Calculated properties

Calculations on the Fe-Rh-Cu-Ga compound FeRh<sub>4</sub>CuGa<sub>2</sub> (P4/mmm) with r²SCAN yield a convex hull distance ΔE<sub>hull</sub> of 0.0 meV per atom, an E<sub>coh</sub> of 5.00 eV per atom, an electronic density of states at the Fermi level N(E<sub>F</sub>) of 0.35 per eV per atom, an unenhanced Sommerfeld coefficient γ of 6.72 mJ/(mol K²) and a D<sub>calc</sub> of 10.53 g/cc.
Calculations on the Pd-Pt-Sn compound Pd<sub>2</sub>Pt<sub>4</sub>Sn (P1) with r²SCAN yield a convex hull distance ΔE<sub>hull</sub> of 62 meV per atom, an E<sub>coh</sub> of 5.10 eV per atom, an electronic density of states at the Fermi level N(E<sub>F</sub>) of 0.95 per eV per atom, an unenhanced Sommerfeld coefficient γ of 15.68 mJ/(mol K²), a D<sub>calc</sub> of 16.71 g/cc and an E<sub>form</sub> (SOC) of -0.199 eV per atom.
Calculations on the Zr-Mo-Fe compound Zr<sub>2</sub>MoFe<sub>3</sub> (R-3m) with r²SCAN yield a convex hull distance ΔE<sub>hull</sub> of 64 meV per atom, an E<sub>coh</sub> of 5.29 eV per atom, an electronic density of states at the Fermi level N(E<sub>F</sub>) of 0.76 per eV per atom, an unenhanced Sommerfeld coefficient γ of 10.74 mJ/(mol K²) and a D<sub>calc</sub> of 7.87 g/cc.
With r²SCAN, we obtain for the Ba-Ir-Pd-Ga compound Ba<sub>2</sub>IrPdGa<sub>6</sub> (R-3m) a convex hull distance ΔE<sub>hull</sub> of 32 meV per atom, an E<sub>coh</sub> of 3.81 eV per atom, an electronic density of states at the Fermi level N(E<sub>F</sub>) of 0.47 per eV per atom, an unenhanced Sommerfeld coefficient γ of 11.0 mJ/(mol K²), a D<sub>calc</sub> of 7.36 g/cc and an E<sub>form</sub> (SOC) of -0.573 eV per atom.
Calculations on TbCo2B2 (I4/mmm) with r²SCAN yield a convex hull distance ΔE<sub>hull</sub> of 0.0 meV per atom, an electronic density of states at the Fermi level N(E<sub>F</sub>) of 0.29 per eV per atom, an unenhanced Sommerfeld coefficient γ of 3.40 mJ/(mol K²) and a D<sub>calc</sub> of 8.41 g/cc.
With r²SCAN, we obtain for Mg2AuZn (P4/mmm) a convex hull distance ΔE<sub>hull</sub> of 57 meV per atom, an E<sub>coh</sub> of 2.43 eV per atom, an electronic density of states at the Fermi level N(E<sub>F</sub>) of 0.29 per eV per atom, an unenhanced Sommerfeld coefficient γ of 2.72 mJ/(mol K²), a D<sub>calc</sub> of 7.41 g/cc and an E<sub>form</sub> (SOC) of -0.358 eV per atom.
With r²SCAN, we obtain for BaMg2Pt2 (I4/mmm) a convex hull distance ΔE<sub>hull</sub> of 0.0 meV per atom, an E<sub>coh</sub> of 4.19 eV per atom, an electronic density of states at the Fermi level N(E<sub>F</sub>) of 0.35 per eV per atom, an unenhanced Sommerfeld coefficient γ of 4.15 mJ/(mol K²), a D<sub>calc</sub> of 8.41 g/cc and an E<sub>form</sub> (SOC) of -0.786 eV per atom.
Calculations on the Ca-Mg-Sn compound CaMgSn<sub>6</sub> (P4/mmm) with r²SCAN yield a convex hull distance ΔE<sub>hull</sub> of 135 meV per atom, an E<sub>coh</sub> of 3.04 eV per atom, an electronic density of states at the Fermi level N(E<sub>F</sub>) of 0.35 per eV per atom, an unenhanced Sommerfeld coefficient γ of 6.64 mJ/(mol K²), a D<sub>calc</sub> of 6.17 g/cc and an E<sub>form</sub> (SOC) of -0.116 eV per atom.